DFT results

Compound; Symmetry; Functional; Remark; Result
LiSrSeCl; R-3m; r²SCAN+rVV10; -; unit cell volume (hexagonal axes, 24 atoms) 609.6 Å³
WAl6Mn4O16; I-4; PBE+U; -; "unit cell volume (54 atoms) 774.4 Å³; volume per atom 14.34 Å³"
Sn6SSe3Te2; Pmm2; SevenNet-0 (machine-learned potential); -; unit cell volume (Z = 1) 353.4 Å³
Cu5As; Cmmm; DFT (r2SCAN); -; unit cell volume (Z = 2) 147.4 Å³
Ta2WVTe8; P3m1; rev-vdW-DF2; -; unit cell volume (12 atoms) 313.0 Å³
NiFeAs; P-62m; DFT (r2SCAN); not the ground state; "unit cell volume 115.9 Å³; number of formula units Z 3"
RbCsO2Cl; Cm; hybrid DFT (HSE06); -; unit cell volume (Z = 2) 299.8 Å³
C18H12N6; P-1; r²SCAN+rVV10; -; unit cell volume (Z = 2) 676.8 Å³
CsCl-type AlPd; -; DFT-LDA; -; "unit cell volume 27.59 Å³; number of formula units Z 1"
Al12Pd7Ca2; P-6; DFT (r2SCAN); -; "unit cell volume 353.4 Å³; number of atoms in the cell 21"
beta-K2CO3; C2/c; DFT (PBE); -; unit cell volume (24 atoms) 397.0 Å³
AgAsO3; R3m; DFT (PBE); doubtful: it relaxed to a cell whose proportions differ from the given one's by over 8%; "unit cell volume (hexagonal axes) 254.5 Å³; number of formula units Z 3"
GeSi5; Cmc21; DFT-LDA; -; "unit cell volume 518.9 Å³; number of formula units Z 4"
CaWO4; I41/a; DFT (r2SCAN); -; "unit cell volume 314.1 Å³; number of atoms in the cell 24"
Cu3Pt2Co; P3m1; EAM (force field); -; "unit cell volume 74.62 Å³; number of atoms in the cell 6"
ordered Li3InAs0.25P1.75; C2; DFT (r2SCAN); -; "unit cell volume (48 atoms) 877.4 Å³; volume per atom 18.28 Å³"